Zn₁₉Ta₁₄Te₁₈S₄ (space group P-4m2, no. 115), wavelength: 555, thickness: 200 by DFT (r2SCAN) -> CIE b* -8, C*_ab 8, planar-surface α_s 66 %, luminous transmittance in daylight (200 nm film) 2 %, photon-energy span of the hyperbolic band 0.00 eV, polarised reflectance contrast ΔR at 555 nm 1 points
CaSc3AsSe3 (space group Pm-3m), wavelength: 555, thickness: 200 by DFT-PBEsol -> CIE b* -9, C*_ab 9, planar-surface α_s 59 %, luminous transmittance in daylight (200 nm film) 1 %, photon-energy span of the hyperbolic band 0.00 eV, polarised reflectance contrast ΔR at 555 nm 0 points